monoclinic SrAg2SiF8 (space group P2/m) | r2SCAN meta-GGA | electron effective mass in a direction tilted 3 degrees from the perpendicular to the ab plane 0.57 m_e | conduction-band effective mass along b 0.59 m_e | electron effective mass m_e* at 3° from a 0.70 m_e
tetragonal ScRh2Sb (space group P4/mmm) | r2SCAN meta-GGA | real part of the dielectric function at 633 nm 9.8 | imaginary part of the dielectric constant at a wavelength of 633 nm 19
Mg15Sb (space group P-6m2) | r2SCAN meta-GGA | average volume per atom 22.6 Å3/atom
tetragonal Cd2GeSiP4 (space group I-4) | r2SCAN meta-GGA | C11 120 GPa | C12 56.1 GPa | C13 62.4 GPa | C33 104 GPa | C44 54.9 GPa | C66 51.8 GPa
tetragonal Ti8Ru3Cu5 (space group P4mm) | mBEEF (remark: doubtful: it includes the strain energy of another functional's geometry) | formation enthalpy -0.19 eV/atom
SrCa3S4 (space group Cmmm) | r2SCAN meta-GGA | hole effective mass along the c axis 0.88 m_e | hole effective mass along a 0.90 m_e | hole effective mass along the b axis 0.93 m_e
CsThSnP3 (space group Cmcm) | r2SCAN meta-GGA | magnetization M 0.00 μ_B/atom
orthorhombic CsCuBr3 (space group C222_1) | HSE06 hybrid DFT | theoretical min. direct gap 1.80 eV